Calculated properties

| crystal | symmetry | functional | result |
|---|---|---|---|
| CsTbSiS4 | P212121 | r2SCAN+rVV10 and r2SCAN | conduction-band Fröhlich electron–phonon coupling constant 4.38; e⁻ polaron binding energy 115 meV; mean longitudinal optical phonon energy 25 meV |
| trigonal CaZn₂(BO₃)₂ | P3̄ | r2SCAN+rVV10 and r2SCAN | conduction-band Fröhlich electron–phonon coupling constant 2.99; e⁻ polaron binding energy 153 meV; effective mass of the electron polaron 1.1 m_e; α_h 9.27; mean longitudinal optical phonon energy 49 meV |
| AgAlP2Se6 | C2 | r2SCAN+rVV10 and r2SCAN | conduction-band Fröhlich electron–phonon coupling constant 0.497; e⁻ polaron binding energy 12 meV; effective mass of the electron polaron 0.27 m_e; α_h 0.789; binding energy of the hole polaron 19 meV; hole-polaron mass m_pol 0.71 m_e |
| tetragonal PrOBr | P4/nmm | r2SCAN | conduction-band Fröhlich electron–phonon coupling constant 2.74; e⁻ polaron binding energy 106 meV; effective mass of the electron polaron 1.4 m_e; mean longitudinal optical phonon energy 37 meV |